DFT results

Q: What does r2SCAN+rVV10 give for monoclinic K3Pm2TbTe6 (space group C2/m, monoclinic) (remark: 4f levels left out)?
A: The energy above the ground-state hull is 1 meV atom⁻¹, the calculated density is 5.12 g/cm^3 and the ΔEf with SOC is -1.656 eV atom⁻¹.